{"compound": "magnesium metagermanate", "space_group": "P21/m", "system": "uniaxially strained by +3% along [010]", "observed": "unstrained MgGeO3 (phase not stated): refractive index 1.741 (at 589 nm, least principal value)", "method": "HSE06+BSE", "binding energy of the lowest direct exciton [eV]": 0.712, "energy of the lowest bright exciton [eV]": 4.341, "refractive index at 589 nm with excitons": 1.821}
{"compound": "zircon lutetium orthovanadate", "method": "HSE06+BSE", "remark": "doubtful", "binding energy of the lowest direct exciton [eV]": 1.039, "refractive index at 589 nm with excitons": 2.197}
{"compound": "CH4N2O", "space_group": "Pnma", "method": "HSE06+BSE", "binding energy of the lowest direct exciton [eV]": 2.688, "energy of the lowest bright exciton [eV]": 5.186, "refractive index at 589 nm with excitons": 1.693}
{"compound": "strontium scandium oxide Sr3Sc2O6", "space_group": "I4/mmm", "method": "HSE06+BSE", "binding energy of the lowest direct exciton [eV]": 0.722, "refractive index at 589 nm with excitons": 1.979}
{"compound": "carbon diselenide", "space_group": "P42/mnm", "system": "at a pressure of 1 GPa", "method": "HSE06+BSE", "binding energy of the lowest direct exciton [eV]": 1.256, "energy of the lowest bright exciton [eV]": 1.695}